Calculated properties

Within r2SCAN+rVV10, strontium terbium protactinium phosphide (Sr2TbPaP4) [P2/m, #10] is found to have an electron mass 3° off the [101] direction of 0.27 mₑ, a b-axis electron effective mass of 0.30 mₑ and an electron mass 4° off the [10−1] direction of 1.4 mₑ.

Within r2SCAN+rVV10, rubidium indium tin chloride (RbInSnCl4) [I4mm, #107] is found to have a me* (∥ ab) of 0.24 mₑ.

Within r²SCAN, strontium scandium ruthenium oxide (Sr2ScRuO6) [C2/m, #12] is found to have an effective electron mass along a* of 0.52 mₑ, an electron mass parallel to the c-axis of 1.0 mₑ and a b-axis electron effective mass of 1.0 mₑ.

ordered CsMg0.5Zn0.5As [Ibam, #72] was studied in r2SCAN+rVV10, where its effective mass of electrons along the crystallographic a axis equals 0.25 mₑ, its electron mass parallel to the c-axis equals 0.26 mₑ and its b-axis electron effective mass equals 1.1 mₑ.

Within r²SCAN, magnesium beryllium selenide (MgBeSe2) [Cm, #8] is found to have a b-axis electron effective mass of 0.40 mₑ, an effective electron mass at 4° to the c direction of 0.44 mₑ and a CB effective mass me* at 4° from the a* direction of 0.51 mₑ.

scandium indium tin chloride (ScInSnCl6) [P312, #149] was studied in r2SCAN+rVV10, where its me* (∥ ab) equals 11 mₑ and its electron mass parallel to the c-axis equals 3.2 mₑ.

TmLuS2Br2 [Pmm2] was studied in r2SCAN+rVV10, where its effective mass of electrons along the crystallographic a axis equals 0.39 mₑ, its electron mass parallel to the c-axis equals 0.93 mₑ and its b-axis electron effective mass equals 1.4 mₑ.

Within r²SCAN, Bi8Ti4O21 [C2] is found to have a b-axis electron effective mass of 2.1 mₑ and an electron mass parallel to the c-axis of 5.4 mₑ.

Within r2SCAN+U+rVV10, rubidium cobalt chloride (RbCoCl3) [P63/mmc, #194] is found to have a me* (∥ ab) of 26 mₑ.

lead platinum fluoride (Pb2PtF8) [C2/m, #12] was studied in r²SCAN, where its b-axis electron effective mass equals 0.37 mₑ and its effective mass of electrons along the crystallographic a axis equals 0.91 mₑ.

Within r2SCAN+rVV10, Sr7Br2Cl12 [P-6, #174] is found to have a me* (∥ ab) of 0.55 mₑ and an electron mass parallel to the c-axis of 0.48 mₑ.

strontium calcium bromide (SrCa5Br12) [C2/m, #12] was studied in r2SCAN+rVV10, where its b-axis electron effective mass equals 0.74 mₑ, its effective mass of electrons along the crystallographic a axis equals 0.74 mₑ and its conduction-band effective mass normal to the (001) plane equals 2.5 mₑ.